Task: estimate the r2SCAN shifted to the HSE06 gap result for ilmenite-type NaNbO3 in R-3.
Answer: onset of direct absorption at 1 per μm 5.70 eV, computed onset above band gap 0.04 eV, onset of direct absorption at 10 per μm 5.94 eV, direct absorption at 589 nm 0.00 per μm and efficiency of an ideal solar cell 0.5 μm thick by direct absorption 0.0 %

Task: estimate the r2SCAN+rVV10 shifted to the HSE06 gap result for F2 O2 W1 in Pmc2_1.
Answer: onset of direct absorption at 1 per μm 5.16 eV, computed onset above band gap 1.37 eV, onset of direct absorption at 10 per μm 5.21 eV, direct absorption at 589 nm 0.00 per μm and efficiency of an ideal solar cell 0.5 μm thick by direct absorption 0.0 %

Q: What does r2SCAN shifted to the HSE06 gap give for CaAuF4 in I4/mcm?
A: The onset of direct absorption at 1 per μm is 3.11 eV, the computed onset above band gap is 0.03 eV, the onset of direct absorption at 10 per μm is 3.11 eV, the direct absorption at 589 nm is 0.00 per μm and the efficiency of an ideal solar cell 0.5 μm thick by direct absorption is 0.9 %.

Task: estimate the r2SCAN shifted to the HSE06 gap result for Bi1 O3 Sr1 in R3.
Answer: onset of direct absorption at 1 per μm 2.97 eV, computed onset above band gap 0.05 eV, onset of direct absorption at 10 per μm 2.98 eV, direct absorption at 589 nm 0.00 per μm and efficiency of an ideal solar cell 0.5 μm thick by direct absorption 3.3 %

Task: estimate the r2SCAN+rVV10 shifted to the HSE06 gap result for C14H16FN5O3 in P-1.
Answer: onset of direct absorption at 1 per μm 3.30 eV, computed onset above band gap 0.05 eV, onset of direct absorption at 10 per μm 3.50 eV, direct absorption at 589 nm 0.00 per μm and efficiency of an ideal solar cell 0.5 μm thick by direct absorption 2.2 %

Q: What does r2SCAN+rVV10 shifted to the HSE06 gap give for RbK2BiCl6 in R3?
A: The onset of direct absorption at 1 per μm is 5.22 eV, the computed onset above band gap is 0.00 eV, the onset of direct absorption at 10 per μm is 5.28 eV, the direct absorption at 589 nm is 0.00 per μm and the efficiency of an ideal solar cell 0.5 μm thick by direct absorption is 0.0 %.

Task: estimate the r2SCAN+rVV10 shifted to the HSE06 gap result for C11H11ClNO5Re in Pc.
Answer: onset of direct absorption at 1 per μm 3.84 eV, computed onset above band gap 0.03 eV, onset of direct absorption at 10 per μm 3.95 eV, direct absorption at 589 nm 0.00 per μm and efficiency of an ideal solar cell 0.5 μm thick by direct absorption 0.2 %

Task: estimate the r2SCAN+rVV10 shifted to the HSE06 gap result for Cu1 H1 S1 in P2_1.
Answer: onset of direct absorption at 1 per μm 2.81 eV, computed onset above band gap 0.05 eV, onset of direct absorption at 10 per μm 3.84 eV, direct absorption at 589 nm 0.00 per μm and efficiency of an ideal solar cell 0.5 μm thick by direct absorption 6.4 %